Simulation summary

MACE-MPA-0+D3(BJ) (machine-learned potential) run on monoclinic Si4SOSe6 (space group Cm) finished: volume of the conventional unit cell (Z = 2) = 642.7 Å³, volume per atom = 26.78 Å³
r2SCAN run on Sc2ReOs4IrB2 (space group P4/mbm) finished: unit cell volume = 270.0 Å³, number of formula units Z = 2, volume per atom = 13.50 Å³
PET-OMAD-S (machine-learned potential) run on B2 MgLa (space group Pm-3m) finished: conventional cell volume (Z = 1) = 60.09 Å³
r2SCAN run on Sr2Ag2CoO2Se2 (space group I4/mmm) finished: volume of the unit cell (18 atoms) = 327.8 Å³, volume per atom = 18.21 Å³
r2SCAN run on triclinic Nd2Ge3O9 (space group P-1) finished: cell volume (Z = 2) = 339.9 Å³, volume per atom = 12.14 Å³
r2SCAN+rVV10 run on tetragonal Tl2GaAlSe4 (space group P-4m2) finished: unit cell volume = 206.0 Å³, number of formula units Z = 1
r2SCAN run on InSb finished: conventional cell volume = 281.9 Å³, number of formula units Z = 4
Stillinger-Weber (force field) run on 2H-Si finished: cell volume (4 atoms) = 80.09 Å³
r2SCAN+rVV10 run on rhombohedral ZnInPTe (space group R3m) finished: unit cell volume (hexagonal axes, Z = 3) = 320.9 Å³
r2SCAN+U run on rhombohedral RbIn2PuBr6 (space group R3) finished: volume of the unit cell (hexagonal axes) = 1220 Å³, number of atoms in the cell = 30
rigid-ion Morse (force field) run on tetragonal MgZnO2 (space group P-4m2) finished: unit-cell volume = 95.08 Å³, number of formula units Z = 2
r2SCAN run on tetragonal K2NaLiS2 (space group P-4m2) finished: volume of the unit cell = 142.9 Å³, number of formula units Z = 1, volume per atom = 23.82 Å³
r2SCAN run on rhombohedral Cs2BaSnF6 (space group R3) finished: unit cell volume (hexagonal axes, Z = 3) = 673.2 Å³, volume per atom = 22.44 Å³
PBEsol+D3(BJ) run on orthorhombic Ga2AlAs3 (space group Imm2) finished: conventional cell volume = 268.6 Å³, number of atoms in the cell = 12
r2SCAN+rVV10 run on LaCoSb2 (space group P4/nmm) finished: cell volume = 194.6 Å³, number of atoms in the cell = 8
optB86b-vdW run on trigonal TlGe3TeI5 (space group P3m1) finished: volume of the unit cell (Z = 1) = 347.9 Å³, volume per atom = 34.79 Å³
PET-OMat-S (machine-learned potential) run on Ni4SiGe3 (space group Pm) finished: unit cell volume = 106.1 Å³, number of formula units Z = 1
HSE06 run on monoclinic WCr10 (space group C2/m) finished: unit cell volume (22 atoms) = 255.4 Å³
PET-MAD-S 1.6 (machine-learned potential) run on cubic K2RbSbCl6 (space group Fm-3m) finished: cell volume = 1468 Å³, number of atoms in the cell = 40, volume per atom = 36.69 Å³
r2SCAN+rVV10 run on hexagonal TiRuS3 (space group P6322) finished: cell volume = 167.4 Å³, number of atoms in the cell = 10
r2SCAN+D3(BJ)-ATM run on monoclinic Cs2HOCl (space group P21/m) finished: unit cell volume = 279.3 Å³, number of formula units Z = 2
PET-OMat-S+D3(BJ) (machine-learned potential) run on tetragonal TaF5 (space group I4/m) finished: volume of the conventional unit cell = 176.0 Å³, number of atoms in the cell = 12, volume per atom = 14.67 Å³
PBEsol run on tetragonal Fe4Ir2GaGe (space group P-4m2) finished: unit-cell volume (8 atoms) = 99.98 Å³
rVV10 run on monoclinic HPbOI (space group C2/m) finished: cell volume (Z = 4) = 356.3 Å³
r2SCAN run on hexagonal PdTl (space group P63/mmc) finished: unit cell volume = 86.60 Å³, number of atoms in the cell = 4
r2SCAN+D3(BJ) run on rhombohedral VAlO2 (space group R-3m) (remark: doubtful: the cells may be in different spin or electronic states, so their differences needn't come from the stated change) finished: cell volume (hexagonal axes, 12 atoms) = 123.7 Å³
r2SCAN+U run on NaMnF4 (space group I41md) finished: cell volume V = 313.4 Å³, number of atoms in the cell = 24
r2SCAN+rVV10 run on orthorhombic Pd5Te3 (space group Pmmn) finished: cell volume V = 317.8 Å³, number of atoms in the cell = 16
r2SCAN+rVV10 run on monoclinic Sr2ScPaS6 (space group P21/c) finished: volume of the conventional unit cell = 490.8 Å³, number of atoms in the cell = 20
rVV10 run on VW3Se5Te3 (space group P3m1) finished: unit-cell volume = 278.7 Å³, number of atoms in the cell = 12
SevenNet-l3i5 (machine-learned potential) run on orthorhombic Ti3CrN2 (space group Imma) finished: cell volume (24 atoms) = 282.4 Å³
MACE-MPA-0 (machine-learned potential) run on rhombohedral InGa4P5 (space group R3m) finished: unit cell volume (hexagonal axes) = 661.3 Å³, number of formula units Z = 3